Simulation summary

At the r²SCAN+rVV10 level, InGeSe (R-3m) shows a volume of the conventional unit cell (hexagonal axes) of 491.8 Å³ and a number of atoms in the cell of 18.

At the SevenNet-0 (machine-learned potential) level, Ba2ZrHfO6 (Fm-3m) shows a volume of the unit cell (40 atoms) of 604.5 Å³.

At the r2SCAN meta-GGA level, Ti3ZrN2 (Amm2) shows a unit cell volume of 158.8 Å³ and a number of formula units Z of 2.

At the HSE06 hybrid DFT level, SrY4Ag5 (P4/mmm) shows a cell volume V of 253.1 Å³, a number of formula units Z of 1 and a volume per atom of 25.31 Å³.